DFT results

formula; space group; expt.; functional; result
Cr8Ir; I4/mmm; -; r²SCAN; crystallographic density D_x 8.51 g/cm3
Sm-type Tb; -; Tb (phase not stated): density = 8.27 g/cm³ (one of several solid forms); optB86b-vdW; "crystallographic density D_x 8.63 g/cm3; ΔE vs. competing phases -16 meV/atom; DOS at the Fermi level 1.25 per eV per atom"